First-principles data

formula  symmetry  functional  result
FeY₂Si  Amm2  r2SCAN  net magnetization 0.26 T; spin polarization ratio at the Fermi level 29 %
PuNaRbF₆  P3̄1c  r2SCAN  net magnetization 0.26 T
Cu₃GeO₄  I4̄2m  r²SCAN+U  net magnetization 0.12 T; spin polarization ratio at the Fermi level -100 %
SnAlSc₆  P4/mmm  r2SCAN  net magnetization 0.29 T; spin polarization ratio at the Fermi level 61 %
NpIn₂CsBr₆  R3  r²SCAN+rVV10  net magnetization 0.12 T
IrY₆Si₂  P6̄2m  r2SCAN  net magnetization 0.078 T; spin polarization ratio at the Fermi level 72 %
TiMn₇Ca₃Sr₅O₂₄  Cm  r²SCAN+U  net magnetization 0.081 T
PuIrH3  P-1  r2SCAN  net magnetization 1.07 T
TiCrLi₂S₄  P2/m  r2SCAN  net magnetization 0.18 T; spin polarization ratio at the Fermi level -100 %
VZnMg₃₀O₃₂  P4/mmm  r²SCAN+U  net magnetization 0.058 T
InCe₃Rb₃Se₈  R3̄m  r²SCAN+rVV10  net magnetization 0.047 T; spin polarization ratio at the Fermi level 100 %
Pd₁₂Mn₃V  P4/mmm  r2SCAN  net magnetization 0.66 T; spin polarization ratio at the Fermi level -42 %
BaSr  Cmmm  r2SCAN  net magnetization 0.009 T; spin polarization ratio at the Fermi level 5 %
IrLuRa₂O₆  Fm3̄m  r2SCAN  net magnetization 0.16 T; spin polarization ratio at the Fermi level -100 %
Ga₃Y₅  C2/m  r2SCAN  net magnetization 0.023 T; spin polarization ratio at the Fermi level 7 %
GaCo₄Mn₃  I4/mmm  r2SCAN  net magnetization 1.55 T; spin polarization ratio at the Fermi level 72 %
MnCuTeO₆  Pc  r²SCAN+U  net magnetization 0.25 T
MnRuSb6  C2/m  r²SCAN+rVV10  net magnetization 0.17 T; spin polarization ratio at the Fermi level -11 %
CoPt2Zn  P4/mmm  r2SCAN  net magnetization 0.53 T
AuAgPdFe  P4mm  r2SCAN  net magnetization 0.65 T; spin polarization ratio at the Fermi level -56 %
CaNpP₂O₈  C2  r²SCAN+U  net magnetization 0.23 T
Ir₉W₂V  P4/mmm  r2SCAN  net magnetization 0.058 T; spin polarization ratio at the Fermi level 31 %
Nb₂GdK₃O₈  P3̄m1  r2SCAN  net magnetization 0.33 T
Sn₅Au₆Ce₃  Pmmn  r2SCAN  net magnetization 0.041 T; spin polarization ratio at the Fermi level 3 %